Mg3 O12 Si4 (0 0 1) in Cc by r2SCAN+rVV10 -> surface electron affinity E_ea calculated with a semilocal XC functional 4.04 eV, semilocal ionisation potential IP = E_vac − E_V 7.81 eV
LuYO3 in P63/mmc, (10-12) surface by r2SCAN+rVV10 (remark: about 1.7 eV less on a face of like energy; a learned potential puts a cut that couldn't be used 0.26 J/m² lower) -> surface electron affinity E_ea calculated with a semilocal XC functional 2.30 eV, semilocal ionisation potential IP = E_vac − E_V 5.88 eV
CaGeBr4 in R-3m, (0001) surface by r2SCAN+rVV10 -> surface electron affinity E_ea calculated with a semilocal XC functional 4.33 eV, semilocal ionisation potential IP = E_vac − E_V 6.76 eV
As1 Cd1 P1 Si1 (1 1 0) in I2_12_12_1 by r2SCAN+rVV10 -> surface electron affinity E_ea calculated with a semilocal XC functional 3.93 eV, semilocal ionisation potential IP = E_vac − E_V 5.37 eV